First-principles data

CuS7SiY3 (P6_3) / DFT-r2SCAN / pressure derivative of the highest mode frequency 6.6 cm-1/GPa / Grüneisen constant of the highest-frequency vibration 0.85 / lowest mode gamma of vibrations at 50 cm-1 or higher 0.48 / B_0 73 GPa
O7Sn2Sr3 (Cmcm) / DFT-r2SCAN / pressure derivative of the highest mode frequency 8.7 cm-1/GPa / Grüneisen constant of the highest-frequency vibration 1.56 / lowest mode gamma of vibrations at 50 cm-1 or higher 0.4 / B_0 138 GPa
DyNaS2 (R-3m) / DFT-r2SCAN / pressure derivative of the highest mode frequency 4.8 cm-1/GPa / Grüneisen constant of the highest-frequency vibration 0.84 / lowest mode gamma of vibrations at 50 cm-1 or higher 0.66 / B_0 49 GPa
Gd2O7Si2 (P2_1/c) / DFT-r2SCAN / pressure derivative of the highest mode frequency 5.0 cm-1/GPa / Grüneisen constant of the highest-frequency vibration 0.53 / lowest mode gamma of vibrations at 50 cm-1 or higher -0.3 / B_0 109 GPa
pyrochlore Y2Hf2O7 (Fd-3m) / DFT-r2SCAN / pressure derivative of the highest mode frequency 4.4 cm-1/GPa / Grüneisen constant of the highest-frequency vibration 1.01 / lowest mode gamma of vibrations at 50 cm-1 or higher 0.9 / B_0 182 GPa
Ga16Hf6Rh7 (Fm-3m) / DFT-r2SCAN / pressure derivative of the highest mode frequency 3.2 cm-1/GPa / Grüneisen constant of the highest-frequency vibration 1.90 / lowest mode gamma of vibrations at 50 cm-1 or higher 1.06 / B_0 155 GPa
gamma-CuTi-type AgZr / DFT-r2SCAN / pressure derivative of the highest mode frequency 2.7 cm-1/GPa / Grüneisen constant of the highest-frequency vibration 1.46 / lowest mode gamma of vibrations at 50 cm-1 or higher 1.46 / B_0 115 GPa
BaMn2Sn2 (I4/mmm) / DFT-r2SCAN / pressure derivative of the highest mode frequency 4.7 cm-1/GPa / Grüneisen constant of the highest-frequency vibration 1.21 / lowest mode gamma of vibrations at 50 cm-1 or higher 1.21 / B_0 49 GPa